{"formula": "CaAl2SiGeO8", "sg": "P3", "xc": "r2SCAN+D3(BJ)-ATM", "conventional cell volume [Å³]": 170.8, "number of formula units Z": 1}
{"formula": "ScAlTe₃", "sg": "Cmc2₁", "xc": "rev-vdW-DF2", "volume of the conventional unit cell [Å³]": 623.5, "number of formula units Z": 4}
{"formula": "ZrSi₂O₆", "sg": "C2/c", "xc": "r²SCAN", "unit-cell volume [Å³]": 956.9, "number of formula units Z": 8}
{"formula": "WSb₁₄O₂₄", "sg": "P1", "xc": "HSEsol", "unit cell volume (39 atoms) [Å³]": 679.8}